We ran r2SCAN on Sc5CoRh4 (P4/mmm) and found that its cell volume V is 163.4 Å³ and its number of formula units Z is 1.
We ran r2SCAN on SrPdNiGa5 (Imm2, orthorhombic) and found that its cell volume V is 287.8 Å³ and its number of formula units Z is 2.
We ran PBE on TaWMo2Si8 (I-4m2, tetragonal) and found that its cell volume V is 334.4 Å³ and its number of formula units Z is 2.
When Hf2Sn (P63/mmc, hexagonal) is calculated with HSE06, the cell volume V (Z = 2) is 128.5 Å³ and the volume per atom is 21.42 Å³.
We ran PBE on PrZn3P3 (P63/mmc, hexagonal) and found that its cell volume V (14 atoms) is 287.6 Å³.
We ran r2SCAN on BaScS2 (R-3m, rhombohedral) and found that its cell volume V (hexagonal axes) is 284.2 Å³, its number of formula units Z is 3 and its volume per atom is 23.68 Å³.
When AgTeO (P1, triclinic) is calculated with r2SCAN-L, the cell volume V is 123.0 Å³ and the number of atoms in the cell is 6.
When Sc3CoIn2 (P4/mmm, tetragonal) is calculated with PBEsol, the cell volume V is 115.6 Å³ and the number of atoms in the cell is 6.
When ZnO (F-43m) is calculated with PET-MAD-S 1.6 (machine-learned potential), the cell volume V (Z = 4) is 94.31 Å³ and the volume per atom is 11.79 Å³.
When C40 CrSi2 is calculated with PET-MAD-S 1.6 (machine-learned potential), the cell volume V is 104.9 Å³ and the number of formula units Z is 3.
When InGa2BP4 (P-4m2, tetragonal) is calculated with PBEsol, the cell volume V (Z = 1) is 151.1 Å³ and the volume per atom is 18.88 Å³.
When CoNi5Si3 (Amm2, orthorhombic) is calculated with r2SCAN+rVV10, the cell volume V is 189.8 Å³, the number of atoms in the cell is 18 and the volume per atom is 10.54 Å³.
We ran PBEsol on CoPd3Ni3 (Imm2, orthorhombic) and found that its cell volume V is 172.9 Å³, its number of atoms in the cell is 14 and its volume per atom is 12.35 Å³.
When LuSc3C3 (Cc, monoclinic) is calculated with r2SCAN, the cell volume V (28 atoms) is 390.4 Å³.
When calcite-type GaBO3 (R-3c) is calculated with HSE06+D3, the cell volume V (hexagonal axes) is 254.1 Å³ and the number of formula units Z is 6.
When CaSiO3 (R-3c, rhombohedral) is calculated with SevenNet-l3i5 (machine-learned potential), the cell volume V (hexagonal axes) is 429.9 Å³, the number of formula units Z is 6 and the volume per atom is 14.33 Å³.